{"formula": "monoclinic BGa₃N₄", "sg": "Cm, no. 8", "xc": "DFT (r2SCAN)", "remark": "signs depend on the cell's orientation", "SHG coefficient d31 [pm/V]": -2.50, "SHG coefficient d33 [pm/V]": -2.34, "SHG coefficient d13 [pm/V]": 1.58, "SHG coefficient d32 [pm/V]": 1.40, "SHG coefficient d11 [pm/V]": -0.98, "SHG coefficient d12 [pm/V]": 0.58}
{"formula": "monoclinic calcium tin sulfide CaSn₃S₄", "sg": "Pm, no. 6", "xc": "DFT (r2SCAN)", "remark": "signs depend on the cell's orientation", "SHG coefficient d33 [pm/V]": 334, "SHG coefficient d11 [pm/V]": -131, "SHG coefficient d31 [pm/V]": -98.1, "SHG coefficient d32 [pm/V]": -87.8, "SHG coefficient d13 [pm/V]": 56.2, "SHG coefficient d12 [pm/V]": 34.0}
{"formula": "orthorhombic beryllium ammonium phosphate", "sg": "Pna2₁, no. 33", "xc": "DFT (r2SCAN)", "remark": "signs depend on the cell's orientation", "SHG coefficient d32 [pm/V]": 0.40, "SHG coefficient d33 [pm/V]": -0.26, "SHG coefficient d31 [pm/V]": 0.22}
{"formula": "monoclinic Al₂Ca₄O₁₁Si₂", "sg": "C2, no. 5", "xc": "DFT (r2SCAN)", "remark": "signs depend on the cell's orientation", "SHG coefficient d23 [pm/V]": -0.61, "SHG coefficient d16 [pm/V]": 0.25, "SHG coefficient d22 [pm/V]": 0.21, "SHG coefficient d14 [pm/V]": 0.09}